First-principles data

compound; space group; case; functional; result
CdS; P6_3mc; under 1.5 GPa pressure; GGA-PBEsol; minimum optical phonon frequency ω_min at the Γ point (imaginary modes negative) 10.36 cm^-1
NbTi2C2; R-3m; -; PET-OMAD-S (machine-learned potential); minimum optical phonon frequency ω_min at the Γ point (imaginary modes negative) 178.4 cm^-1
TaKO3; Pm-3m; -; rev-vdW-DF2; minimum optical phonon frequency ω_min at the Γ point (imaginary modes negative) 82.56 cm^-1
Zn5CaO6; C222; -; r²SCAN; "minimum optical phonon frequency ω_min at the Γ point (imaginary modes negative) 111.5 cm^-1; mean phonon thermal conductivity κ_ph at a temperature of 300 K 17.75 W m⁻¹ K⁻¹; mean κ_lat of the monoisotopic crystal at T = 300 K 18.69 W m⁻¹ K⁻¹"
KPN2; Fd-3m; same cell size and shape as RbPN2; GGA-PBEsol; minimum optical phonon frequency ω_min at the Γ point (imaginary modes negative) -222.7 cm^-1
SnGe5Se5Te; P3m1; under 1.5 GPa pressure; DFT-LDA; minimum optical phonon frequency ω_min at the Γ point (imaginary modes negative) 40.75 cm^-1
MoW2TaP4; P-6m2; -; GGA-PBEsol; "minimum optical phonon frequency ω_min at the Γ point (imaginary modes negative) 98.38 cm^-1; 300 K lattice-scattering resistivity in the basal plane 18.61 uOhm cm; phonon-limited resistivity along the c axis at 300 K 13.19 uOhm cm; EPC constant λ 0.305; 300 K electron mean free path 8.385 nm"
CaC2-type YC2; -; +1% isotropic strain within the (001) plane; SOGGA; minimum optical phonon frequency ω_min at the Γ point (imaginary modes negative) 329.9 cm^-1
SnCo4U; F-43m; -; MACE-MPA-0 (machine-learned potential); minimum optical phonon frequency ω_min at the Γ point (imaginary modes negative) 14.76 cm^-1
ordered CdSe0.2Te0.8; R3m; -; r²SCAN; minimum optical phonon frequency ω_min at the Γ point (imaginary modes negative) 21.28 cm^-1
Nb2Li2Se3O; P3m1; -; MACE-MPA-0 (machine-learned potential); minimum optical phonon frequency ω_min at the Γ point (imaginary modes negative) -55.81 cm^-1
NaLiH4O2BrI; Pm; at 4 GPa; r²SCAN+D3(BJ); "minimum optical phonon frequency ω_min at the Γ point (imaginary modes negative) 79.45 cm^-1; relative permittivity ε_r (electronic contribution, averaged over directions) 3.006; static refractive index n(0) averaged over directions 1.734"
SnCoMn2; F-43m; +2.4% uniaxial deformation along [111]; MACE-MPA-0 (machine-learned potential); minimum optical phonon frequency ω_min at the Γ point (imaginary modes negative) 135.3 cm^-1
Au5Ta; C2/m; +3% isotropic strain within the (001) plane; GGA-PBEsol; minimum optical phonon frequency ω_min at the Γ point (imaginary modes negative) 48.41 cm^-1
ZrLa2MgO6; R-3; -; GGA-PBEsol; "minimum optical phonon frequency ω_min at the Γ point (imaginary modes negative) -56.46 cm^-1; relative permittivity ε_r (electronic contribution, averaged over directions) 4.854; static refractive index n(0) averaged over directions 2.203; refractive index difference n_e − n_o -0.120"
KBr3; P-1; -; GGA-PBEsol; minimum optical phonon frequency ω_min at the Γ point (imaginary modes negative) 22.46 cm^-1